With r²SCAN+rVV10 shifted to the HSE06 gap, we obtain for SrGa2Se4 (strontium selenogallate) (Cccm) a long-wavelength limit of the optical refractive index n_∞ of 2.42, an optical dielectric constant of 5.86, a real part of the complex refractive index at 589 nm of 2.56, a long-wavelength Δn of 0.195, a Δn at 589 nm of 0.230 and a ν_d of 14. With r²SCAN+rVV10, we obtain for RbMnPuS3 (Cmcm) a cell volume per atom of 26.5 A^3/atom. Calculations on Ca2PdCuAl4 (Amm2) with DFT (PBEsol) yield a lowest optical phonon frequency at Γ (imaginary shown as negative) of 111.7 1/cm. Calculations on Hf3GaSi2 (Cmcm) with DFT (r2SCAN) yield a net magnetization of 0.00 μB per atom.